RbCl(100) [Fm3̄m] deposited on AgAlTe₂(101) [I4̄2d]
functional: r2SCAN+rVV10 with HSE06 band edges
Ev(RbCl) - Ev(AgAlTe₂): -3.23 eV
Ec(RbCl) - Ec(AgAlTe₂): 1.10 eV

KVOF₃ (Pnma)
functional: r2SCAN+U
average electron effective mass: 16.00 m0

fluorite-type AuIn₂, ε_[111] = +0.75%, uniaxial
functional: HISS
calculated Eg: 0.00 eV
expt.: unstrained AuIn2 (Fm-3m): band gap = 0 eV (a metal, no gap)

Ba₃Rh₂Sn₄ (C2/m)
functional: r2SCAN meta-GGA
400–700 nm absorption cross section per volume of a sphere in water in the small-particle limit: 18 μm²/μm³
700–1350 nm absorption cross section per volume of a sphere in water in the small-particle limit: 7.1 μm²/μm³

Ca2Au6Ge3 (P-62m)
functional: r2SCAN meta-GGA
calculated Eg: 0.00 eV

ZrHI₃ (Ima2)
functional: r2SCAN+rVV10 shifted to the HSE06 gap
long-wavelength refractive index: 2.05
ε∞: 4.21
n(589 nm): 2.21
long-wavelength birefringence: 0.219
birefringence at 589 nm: 0.340
photon energy hν at the 1 per micron onset of direct absorption: 2.84 eV

Hf3Zr3Ge2N (P-31m), 2 + 2 superlattice
functional: PET-MAD-S 1.6 (machine-learned potential)
ΔEf: -0.56 eV per atom

Sr₆Sn₂NF (Fm3̄m)
functional: r2SCAN+rVV10
ΔEf: -1.38 eV per atom

siderite (FeCO₃) (R3̄c)
functional: BLYP
calculated minimum vertical gap between the valence and conduction bands: 0.33 eV

HfAuAl (Amm2)
functional: r2SCAN meta-GGA
remark: doubtful: the cells may differ in a second way, such as a distortion that only some of them made, so their differences needn't come from the stated change
DOS near EF (about ±0.4 eV): 0.477 states/eV per atom
Γ-point frequency of the computational cell's topmost phonon branch: 348.6 cm-1

CuGa₂O₄ (P4₁22)
functional: r2SCAN meta-GGA
shear modulus: 76.7 GPa
Young's modulus (Y): 203 GPa
Poisson's coefficient ν: 0.33
density: 6.19 g/cm³
bulk modulus under hydrostatic loading: 191 GPa
universal anisotropy index A^U: 0.85
expt.: CuGa2O4 (spinel, Fd-3m): density = 6.17 g/cm³ (X-ray density)

beta-CrAsO₄
functional: r2SCAN+U
hydrostatic pressure coefficient of the energy gap: 37.3 meV/GPa
calculated band gap volume deformation potential: -3.89 eV
calculated volume deformation potential of the minimum direct band gap: -4.12 eV
d ln μ/d ln V of the magnetic moment μ: 0.11
bulk modulus under hydrostatic loading: 104 GPa